Calculated properties

With DFT (r2SCAN), we obtain for AlMgY₃ in Cmcm, orthorhombic (remark: metallic, and in good metals electrons carry most of the heat) a bulk over shear modulus of 1.43, a longitudinal sound speed of 5.07 km/s, a transverse sound speed of 3.05 km/s, a mean sound speed of 3.37 km/s, a Debye temperature of 335 K and a minimum lattice thermal conductivity of 0.69 W/(m K).
Calculations on Zn₁₁Eu in I4₁/amd, tetragonal with DFT (r2SCAN) (remark: metallic, and in good metals electrons carry most of the heat) yield a bulk over shear modulus of 1.43, a longitudinal sound speed of 4.64 km/s, a transverse sound speed of 2.79 km/s, a mean sound speed of 3.09 km/s, a Debye temperature of 368 K and a minimum lattice thermal conductivity of 0.91 W/(m K).
With DFT (r2SCAN), we obtain for Zn₂Cu₄Ni₃ in C2/m, monoclinic (remark: metallic, and in good metals electrons carry most of the heat) a bulk over shear modulus of 2.86, a longitudinal sound speed of 5.27 km/s, a transverse sound speed of 2.57 km/s, a mean sound speed of 2.89 km/s, a Debye temperature of 383 K and a minimum lattice thermal conductivity of 1.1 W/(m K).
Calculations on Sr10Si6F in I-42m with DFT (r2SCAN) (remark: metallic, and in good metals electrons carry most of the heat) yield a bulk over shear modulus of 1.39, a longitudinal sound speed of 4.49 km/s, a transverse sound speed of 2.72 km/s, a mean sound speed of 3.01 km/s, a Debye temperature of 288 K and a minimum lattice thermal conductivity of 0.57 W/(m K).
Calculations on lanthanum diselenide in P4/nmm, tetragonal with r2SCAN+rVV10 (remark: metallic, and in good metals electrons carry most of the heat) yield a bulk over shear modulus of 2.11, a longitudinal sound speed of 4.39 km/s, a transverse sound speed of 2.36 km/s, a mean sound speed of 2.64 km/s, a Debye temperature of 267 K and a minimum lattice thermal conductivity of 0.58 W/(m K).
With r2SCAN+U, we obtain for WCr₂BiO₈ in Cmmm, orthorhombic (remark: metallic, and in good metals electrons carry most of the heat) a bulk over shear modulus of 2.06, a longitudinal sound speed of 6.62 km/s, a transverse sound speed of 3.59 km/s, a mean sound speed of 4.01 km/s, a Debye temperature of 530 K and a minimum lattice thermal conductivity of 1.5 W/(m K).
With DFT (r2SCAN), we obtain for Ca3PdP2 in Pnma a bulk over shear modulus of 1.76, a longitudinal sound speed of 5.36 km/s, a transverse sound speed of 3.05 km/s, a mean sound speed of 3.39 km/s, a Debye temperature of 357 K and a minimum lattice thermal conductivity of 0.80 W/(m K).
Calculations on Ba(OH)I·4H₂O in P-1, triclinic with r2SCAN+rVV10 yield a bulk over shear modulus of 3.10, a longitudinal sound speed of 3.63 km/s, a transverse sound speed of 1.72 km/s, a mean sound speed of 1.94 km/s, a Debye temperature of 252 K and a minimum lattice thermal conductivity of 0.75 W/(m K).
Calculations on manganese bismuth telluride in R-3m, rhombohedral with r2SCAN+rVV10 yield a bulk over shear modulus of 1.72, a longitudinal sound speed of 2.81 km/s, a transverse sound speed of 1.61 km/s, a mean sound speed of 1.79 km/s, a Debye temperature of 168 K and a minimum lattice thermal conductivity of 0.33 W/(m K).
Calculations on SnSc₃Ag₃Se₈ in R-3m, rhombohedral with DFT (r2SCAN) yield a bulk over shear modulus of 2.95, a longitudinal sound speed of 3.82 km/s, a transverse sound speed of 1.85 km/s, a mean sound speed of 2.07 km/s, a Debye temperature of 216 K and a minimum lattice thermal conductivity of 0.51 W/(m K).
Calculations on MgIn2Se4 in P-42m with r2SCAN+rVV10 yield a bulk over shear modulus of 2.08, a longitudinal sound speed of 3.55 km/s, a transverse sound speed of 1.92 km/s, a mean sound speed of 2.14 km/s, a Debye temperature of 210 K and a minimum lattice thermal conductivity of 0.44 W/(m K).
Calculations on BaAc2ZnO5 in I4/mcm with DFT (r2SCAN) yield a bulk over shear modulus of 2.02, a longitudinal sound speed of 4.67 km/s, a transverse sound speed of 2.55 km/s, a mean sound speed of 2.84 km/s, a Debye temperature of 333 K and a minimum lattice thermal conductivity of 0.84 W/(m K).
Calculations on Ga₄RhBa in Pmma, orthorhombic with DFT (r2SCAN) (remark: metallic, and in good metals electrons carry most of the heat) yield a bulk over shear modulus of 1.94, a longitudinal sound speed of 3.81 km/s, a transverse sound speed of 2.11 km/s, a mean sound speed of 2.35 km/s, a Debye temperature of 253 K and a minimum lattice thermal conductivity of 0.58 W/(m K).
With r2SCAN+U, we obtain for RhNiBiO₆ in P4₂nm, tetragonal a bulk over shear modulus of 2.37, a longitudinal sound speed of 6.02 km/s, a transverse sound speed of 3.13 km/s, a mean sound speed of 3.50 km/s, a Debye temperature of 462 K and a minimum lattice thermal conductivity of 1.3 W/(m K).
Calculations on MoNbSe₄ in P-6m2, hexagonal with r2SCAN+rVV10 yield a bulk over shear modulus of 1.68, a longitudinal sound speed of 3.66 km/s, a transverse sound speed of 2.11 km/s, a mean sound speed of 2.34 km/s, a Debye temperature of 250 K and a minimum lattice thermal conductivity of 0.57 W/(m K).
Calculations on Zr₂MnS₄ in Cm, monoclinic with DFT (r2SCAN) (remark: metallic, and in good metals electrons carry most of the heat) yield a bulk over shear modulus of 2.36, a longitudinal sound speed of 4.74 km/s, a transverse sound speed of 2.47 km/s, a mean sound speed of 2.76 km/s, a Debye temperature of 299 K and a minimum lattice thermal conductivity of 0.71 W/(m K).